First-principles data

At the r2SCAN+rVV10 level, the (001) surface of Ba3TaAs3O in Pnma (ending in Ba3As over 2 As) shows a surface energy of 0.43 J/m². According to r²SCAN, the (111) surface of Cs2PoAt6 in Fm-3m (13.8 Å film) has a surface energy of 0.07 J/m². At the r2SCAN+rVV10 level, rhombohedral VSb<sub>2</sub>I<sub>2</sub> (0001) in R-3m shows a surface energy of 0.12 J/m². According to r²SCAN, monoclinic MoNb<sub>4</sub>Ti<sub>2</sub>Hf (010) in C2/m has a surface energy of 2.16 J/m². According to WC, cubic MoV<sub>3</sub> (110) in Fm-3m (4.2 Å film) (remark: doubtful: it includes the strain energy of another functional's geometry) has a surface energy of 2.96 J/m². According to GGA-PBEsol, triclinic Sc<sub>6</sub>La<sub>17</sub>SbO<sub>36</sub> (101) in P1 (remark: may be polar) has a surface energy of 0.99 J/m². According to r²SCAN, trigonal Pb<sub>3</sub>LiSiSe<sub>4</sub>Br<sub>3</sub> (01-11) in P3m1 has a surface energy of 0.13 J/m². At the DFT-LDA level, MoPt2-type Pt<sub>2</sub>W (010) (3.9 Å film) (remark: doubtful: it includes the strain energy of another functional's geometry) shows a surface energy of 3.21 J/m². At the RPBE level, tetragonal Pd<sub>5</sub>Co<sub>3</sub> (102) in P4/mmm shows a surface energy of 1.41 J/m². According to r²SCAN, trigonal Bi<sub>2</sub>TlO<sub>6</sub> (0001) in P-31m has a surface energy of 0.21 J/m². At the r²SCAN level, trigonal Zn<sub>2</sub>GdBaGe<sub>2</sub> (01-13) in P-3m1 shows a surface energy of 0.83 J/m². At the r2SCAN+rVV10 level, zircon-type VYO<sub>4</sub> (310) shows a surface energy of 0.97 J/m². At the MEAM (force field) level, the (11-20) surface of Mn2FeCo in R3m (6.1 Å film) shows a surface energy of 1.86 J/m². At the r²SCAN level, tetragonal TaRuSr<sub>2</sub>O<sub>6</sub> (201) in P4/mmm shows a surface energy of 1.20 J/m². At the r²SCAN level, tetragonal Zr<sub>6</sub>C<sub>2</sub>N (210) in P4<sub>2</sub>/mnm shows a surface energy of 1.94 J/m². At the r²SCAN level, the (100) surface of SnSiO4 in I-4 shows a surface energy of 0.82 J/m².